the interface of ZnO with MgxZn1−xO (x = 0.375), (10−10) orientation, at the in-plane lattice constant of GaN was studied in HSE06+SOC, where its conduction band discontinuity ΔE_c (positive if higher in Mg0.375Zn0.625O) equals 0.477 eV, its calculated band gap of ZnO equals 2.47 eV and its calculated band gap of Mg0.375Zn0.625O equals 3.33 eV.